DFT results

Q: What does r2SCAN give for MnTiO₄ in Cmmm?
A: The enthalpy of formation is -2.65 eV per atom.

Task: estimate the r2SCAN result for ordered Ba₀.₅Sr₀.₅Zn₂ in Imm2.
Answer: intensity reflection coefficient at 450 nm 61 %, intensity reflection coefficient at 550 nm 59 %, intensity reflection coefficient at 633 nm 58 % and intensity reflection coefficient at 650 nm 57 %

Q: What does MACE-MPA-0 (machine-learned potential) give for Sc₃GaO in Pm3̄m?
A: The lowest zone-centre optic mode frequency (negative when imaginary) is 141.7 cm^-1.

Task: estimate the r2SCAN result for ZrTaMo in Imma.
Answer: density of states at the Fermi energy 0.99 per eV per atom

Task: estimate the the Boltzmann equation for a metal (on r²SCAN's electron-phonon coupling, with PBEsol's spin-orbit correction) result for TaMo₃ in P4/nmm (spin-orbit: if heavy).
Answer: resistivity due to phonon scattering at 300 K, calculated with the r2SCAN functional and any correction for spin-orbit interaction 5.25 micro-ohm cm, minimum over directions of the phonon-limited resistivity ρ at 300 K (r2SCAN, with SOC correction if any) 4.72 micro-ohm cm, resistivity along the most resistive direction divided by that along the least resistive (r²SCAN, any spin-orbit correction included) 1.44, conduction-electron mean free path at 300 K calculated with r2SCAN plus any correction for spin-orbit interaction 22.2 nm, Drude relaxation time at 300 K (r2SCAN, with any spin-orbit correction) 23.7 fs and 300 K resistivity of 8-nm-wide square nanowires from r2SCAN, corrected for spin-orbit interaction where applicable 18.0 micro-ohm cm

Task: estimate the PET-MAD-S 1.6+D3(BJ) (machine-learned potential) result for B2NP in Pmc21.
Answer: lowest zone-centre optic mode frequency (negative when imaginary) 269.3 cm^-1

Task: estimate the PET-MAD-S 1.6 (machine-learned potential) result for Al₃As₂Sb in P3m1 (P = 4 GPa).
Answer: V/N 23.7 A^3/atom

Task: estimate the r²SCAN+rVV10 with HSE06 band edges result for Mg on In's site in In3AlAs4 in P-43m.
Answer: acceptor ionization energy (-/0) 0.04 eV and acceptor level (-/0) below E_c 0.99 eV

Q: What does r2SCAN give for Y₅PtZn₄ in P4/mmm?
A: The density of states at the Fermi energy is 0.76 per eV per atom.

Q: What does HSE06 give for BaSeO₃ in Pnma?
A: The high-frequency relative permittivity is 3.08, the refractive index is 1.76, the optical anisotropy Δn is 0.053, the reflectance in the transparent region below the gap is 0.075 and the electronic contribution to the polarizability is 8.56 Å³ per formula unit.

Task: estimate the r2SCAN result for Lu2MnS4 in Fd-3m (at 600 K).
Answer: frequency at 50% cumulative lattice thermal conductivity for 100 nm grains 45 cm^-1 and frequency at 90% cumulative lattice thermal conductivity for 100 nm grains 96 cm^-1

Q: What does r2SCAN give for filled skutterudite Co₄SnSb₁₂ (remark: has imaginary modes)?
A: The lowest phonon frequency ω_min (imaginary shown as negative) is -36 cm^-1 and the maximum phonon frequency is 252 cm^-1.

Q: What does r²SCAN + spin-orbit coupling give for Cs₂HfCl₆ in Fm3̄m?
A: The hole-band spin splitting is 0.00 meV, the valence-band spin-splitting constant is 0.00 eV Å, the CB spin splitting is 0.00 meV and the conduction band spin splitting parameter α_c is 0.00 eV Å.

Task: estimate the HSE06 result for LaSbSiO6 in P6322.
Answer: net magnetic moment μ 0.00 μB/atom

Task: estimate the HSE06 result for BaCuZnGa₂ in I4̄m2.
Answer: electronic density of states near the Fermi level (within about 0.2 eV) 0.490 states/eV per atom, G_H 27.02 GPa, Hill-averaged Young's modulus 68.94 GPa, elastic tensor component C11 108.0 GPa, elastic tensor component C12 9.81 GPa and elastic tensor component C13 39.93 GPa

Q: What does r²SCAN+rVV10 give for SnSeS in C2/m?
A: The electric field gradient V_zz at Sn is 0.70 ×10²¹ V/m², the EFG asymmetry parameter η at the Sn site is 0.75, the electric field gradient V_zz at Se is -7.57 ×10²¹ V/m², the EFG asymmetry parameter η at the Se site is 0.36, the electric field gradient V_zz at S is -5.67 ×10²¹ V/m² and the EFG asymmetry parameter η at the S site is 0.14.